Calculations on non-crystalline Si47C30N17H6 (at.%, 2.497 g/cm3) with r²SCAN+rVV10 (remark: a learned potential made the glass; this method failed its lab check; its conductivities tend to be low) yield a Allen-Feldman thermal conductivity (100 K) of 0.450 W/(m K), a Allen-Feldman thermal conductivity (150 K) of 0.702 W/(m K), a Allen-Feldman thermal conductivity (200 K) of 0.883 W/(m K), a Allen-Feldman thermal conductivity (250 K) of 1.01 W/(m K), a Allen-Feldman thermal conductivity (400 K) of 1.22 W/(m K) and a Allen-Feldman thermal conductivity (500 K) of 1.29 W/(m K).